We ran PET-OMat-S (machine-learned potential) on Hf3VCN3 (I4mm) (remark: not the ground state) and found that its lowest zone-center optical phonon frequency (negative if imaginary) is 140.2 cm^-1.

We ran r2SCAN on Sr2TaNbO6 (Fm-3m) and found that its maximum oxygen nuclear quadrupole resonance (NQR) frequency is 0.031 MHz.

When the Cu2GaAlTe4 (110) surface (Pmn21) is calculated with r2SCAN, the E_surf is 0.31 J/m².

When KMo(BO3)2 (R-3) is calculated with r2SCAN+U, the hole eff. mass (ab plane) is 2.2 m₀.

When Y4Cu3Ag (Pmmm) is calculated with r2SCAN, the plasma frequency is 4.98 eV, the v_F,rms is 6.16 ×10⁵ m/s, the ρ·λ is 12.5 ×10⁻¹⁶ Ω m², the smallest intraband plasma frequency is 4.86 eV, the maximum plasma frequency is 5.06 eV and the ρλ product along the best axis is 11.8 ×10⁻¹⁶ Ω m².

We ran r2SCAN on DyCu2Al3 (P6/mmm) and found that its crystal density is 6.28 g/cc, its energy relative to the most stable decomposition products is -12 meV atom⁻¹ and its DOS(E_F) is 0.24 per eV per atom.

When RbInBr6 (P1) is calculated with r2SCAN, the band gap E_g neglecting spin-orbit coupling (r2SCAN) is 2.47 eV.

When Y6Ga2S (P21/c) is calculated with r2SCAN, the average QTAIM charge of Y is 1.15 e, the average QTAIM charge of Ga is -2.56 e and the average QTAIM charge of S is -1.76 e.

When Pb2MgSSe2 (Imm2) is calculated with PBEsol, the incompressibility is 58 GPa.

We ran r2SCAN on Hf2V3Ru (P63/mmc) and found that its color coordinate L* is 81, its CIELAB a* is 2, its b* (CIELAB color) is 3 and its chroma C* is 3.

When PrHfF7 (P21) is calculated with r2SCAN0 (remark: 4f moments left out), the magnetization M is 0.00 μB per atom.

We ran r2SCAN+U on SrVO3 (Cmcm) and found that its magnetization is 0.13 T.